Computed values

formula & symmetry & theory & remark & magnetic moment [μB/formula unit] \\
\hline
NiPdCoFe$_3$ & Amm2, orthorhombic & PBEsol & another spin order may be lower & 10.19 \\